[r2SCAN meta-GGA] Ba2SrCa7Zn2 (space group I4mm): formation energy per atom = -0.04 eV atom⁻¹
[DFT (PBEsol)] CsRbKBi (space group F-43m): formation energy per atom = -0.38 eV atom⁻¹
[r2SCAN meta-GGA] SnFeV₆ (space group Pm3̄): formation energy per atom = -0.03 eV atom⁻¹
[r²SCAN+rVV10] SnInTl₂Br₅ (space group Cmc2₁): formation energy per atom = -0.80 eV atom⁻¹
[r2SCAN meta-GGA] AlGaSe₃ (space group Cc): formation energy per atom = -0.85 eV atom⁻¹
[r2SCAN meta-GGA] itsiite (CaBa₂Si₄B₂O₁₄): formation energy per atom = -3.13 eV atom⁻¹
[SevenNet-0 (machine-learned potential)] FeMnWMoV₄ (space group Pmm2), (1,1) superlattice: formation energy per atom = -0.18 eV atom⁻¹
[r2SCAN meta-GGA] Cs4CaNp3O12 (space group Im-3m): formation energy per atom = -2.84 eV atom⁻¹
[r2SCAN meta-GGA] Be₃Pd₂Si (space group P6₃/mmc): formation energy per atom = -0.37 eV atom⁻¹
[r²SCAN+rVV10] AgCsB₂Cl₈ (space group P3̄): formation energy per atom = -1.32 eV atom⁻¹
[DFT (PBEsol)] AuCuCo₆ (space group P2/m): formation energy per atom = 0.18 eV atom⁻¹
[LAK] CaAg2Se4 (space group I41/a) (remark: doubtful: it includes the strain energy of another functional's geometry): formation energy per atom = -0.53 eV atom⁻¹
[r²SCAN+D3(BJ)] SnSr₂I₆ (space group C2/m), 2D sheet, 1-layer slab: formation energy per atom = -1.66 eV atom⁻¹
[r²SCAN+U] UGaTlBr₆ (space group P3̄1c): formation energy per atom = -1.25 eV atom⁻¹
[DFT (PBEsol)] NbNi4Al5 (space group P4/mmm): formation energy per atom = -0.61 eV atom⁻¹
[DFT-LDA] InB₃N₄ (space group P4̄m2) (remark: doubtful: it includes the strain energy of another functional's geometry): formation energy per atom = -0.82 eV atom⁻¹